Calculated properties

HfZr3C3N [R3m] by r²SCAN => conventional cell volume (hexagonal axes) 304.6 Å³, number of formula units Z 3
MgPb3Hg2Te6 [C2] by PBEsol => conventional cell volume 959.9 Å³, number of formula units Z 2, volume per atom 40.00 Å³
orthorhombic WNb$_3$Si$_8$ [Immm] by PBE => conventional cell volume (24 atoms) 348.3 Å³
monoclinic NpCuS$_2$ [P2$_1$/c] by r²SCAN => conventional cell volume 313.4 Å³, number of formula units Z 4
tetragonal Bi$_7$SbO$_4$S$_8$ [I4mm] by rev-vdW-DF2 => conventional cell volume (Z = 2) 870.9 Å³
cubic Ag$_3$Ge [Pm$\bar{3}$m] by rev-vdW-DF2 => conventional cell volume (Z = 1) 71.20 Å³
SnGeO2 [P4mm] by r2SCAN+rVV10 => conventional cell volume (4 atoms) 61.40 Å³, volume per atom 15.35 Å³
ScTaAl4 [F-43m] by r²SCAN => conventional cell volume (Z = 4) 397.1 Å³
Cu2MgSnSe4 [I-42m] by r2SCAN+rVV10 => conventional cell volume 378.9 Å³, number of atoms in the cell 16
tetragonal AlLaN$_2$ [I$\bar{4}$2d] by r2SCAN+D4 => conventional cell volume 223.4 Å³, number of atoms in the cell 16, volume per atom 13.96 Å³
monoclinic GaIn$_3$TeS$_3$ [Pm] by r²SCAN => conventional cell volume 209.4 Å³, number of atoms in the cell 8, volume per atom 26.18 Å³
orthorhombic La$_2$LiCsTe$_4$ [Cmcm] by r2SCAN+rVV10 => conventional cell volume 1196 Å³, number of formula units Z 4, volume per atom 37.38 Å³
LiNbO3 [Amm2] by MACE-MPA-0 (machine-learned potential) => conventional cell volume (Z = 2) 131.0 Å³, volume per atom 13.10 Å³
BaSc2O2 [I4/mmm] by r2SCAN+rVV10 => conventional cell volume (Z = 2) 241.9 Å³
tetragonal Al$_4$CuSc$_5$ [P4/mmm] by r²SCAN => conventional cell volume 188.9 Å³, number of formula units Z 1
tetragonal Al$_5$Mn$_3$ [I4/mmm] by r²SCAN => conventional cell volume (Z = 2) 227.0 Å³
hexagonal AlAuY [P$\bar{6}$2m] by r²SCAN => conventional cell volume (Z = 3) 187.2 Å³, volume per atom 20.80 Å³
BaMgAu2Sn [F222] by PET-MAD-S 1.6 (machine-learned potential) => conventional cell volume (Z = 4) 509.8 Å³
trigonal Ga$_2$AsBi [P3m1] by MACE-MPA-0 (machine-learned potential) => conventional cell volume 114.5 Å³, number of atoms in the cell 4
LaPdPt2Si2 [P-3m1] by r²SCAN => conventional cell volume 108.5 Å³, number of formula units Z 1, volume per atom 18.09 Å³
LaB6 [Pm-3m] by r²SCAN => conventional cell volume (Z = 1) 71.59 Å³
orthorhombic Th$_2$LuGeSi$_4$ [Amm2] by HSE06 => conventional cell volume 336.3 Å³, number of formula units Z 2, volume per atom 21.02 Å³
B4 MgO by PBE => conventional cell volume 48.82 Å³, number of atoms in the cell 4
orthorhombic Ga$_2$Na$_2$GeS$_6$ [Fdd2] by r2SCAN-L => conventional cell volume 2072 Å³, number of atoms in the cell 88
trigonal Zn$_3$HgS$_2$Te$_2$ [P3m1] by Stillinger-Weber (force field) => conventional cell volume 406.1 Å³, number of formula units Z 2
orthorhombic PbCu$_4$Ti$_2$ [Cmcm] by r²SCAN => conventional cell volume 461.4 Å³, number of formula units Z 4
cubic Ga$_4$LaCa [F$\bar{4}$3m] by MACE-MPA-0 (machine-learned potential) => conventional cell volume (Z = 4) 510.7 Å³, volume per atom 21.28 Å³
trigonal BiCaCsBr$_6$ [P312] by r²SCAN => conventional cell volume (Z = 1) 390.2 Å³, volume per atom 43.35 Å³
tetragonal MnRbCsCl$_4$Br$_2$ [I$\bar{4}$m2] by r²SCAN => conventional cell volume (Z = 2) 541.9 Å³, volume per atom 30.11 Å³
trigonal Ni$_2$TlS$_3$ [P$\bar{3}$m1] by r²SCAN => conventional cell volume 231.8 Å³, number of atoms in the cell 12, volume per atom 19.32 Å³
tetragonal Sn$_4$AgMg$_5$ [P4/mmm] by PET-OMAD-S (machine-learned potential) => conventional cell volume 219.9 Å³, number of atoms in the cell 10
triclinic Sn$_2$Ag$_4$S$_2$Te$_3$Se [P1] by LDA => conventional cell volume 330.7 Å³, number of formula units Z 1